Simulation summary

| crystal | symmetry | method | result |
|---|---|---|---|
| PmCe$_3$Na$_4$S$_8$ | No. 166 | r2SCAN | electron mass (in the ab plane) 2.3 m_e; electron mass (along c) 1.5 m_e |
| MgPd4Zn2Ge | P4/mmm | r2SCAN | electrons per atom (filled shells, Ge 4p) 3.1; band centre from the Fermi level (filled shells, Ge 4p) -4.23 eV |